DFT results

We ran Boltzmann equation in r2SCAN, with Gd's mass set to 91.2 on Gd1 Ni2 Ru1 Sb3 Zr2 (P3m1, trigonal) (temperature: 300, mass of: Gd, mass: 91.2) (remark: without scattering by spins) and found that its b-direction κph at 300 K from the Peierls–Boltzmann equation at the r²SCAN level, with one element assigned a different atomic mass is 7.73 W/mK and its phonon thermal conductivity in the c direction at 300 K from the BTE with r2SCAN force constants and one element assigned a different mass is 6.55 W/mK. When As2 Gd3 Te1 (P-3m1, trigonal) (temperature: 300, mass of: As, mass: 127.6) is calculated with Boltzmann equation in r2SCAN, with As's mass set to 127.6 (remark: without scattering by electrons or spins; metallic, and in good metals electrons carry most of the heat; the lattice part leaves out scattering by electrons, so may be too high), the b-direction κph at 300 K from the Peierls–Boltzmann equation at the r²SCAN level, with one element assigned a different atomic mass is 12.58 W/mK and the phonon thermal conductivity in the c direction at 300 K from the BTE with r2SCAN force constants and one element assigned a different mass is 10.63 W/mK.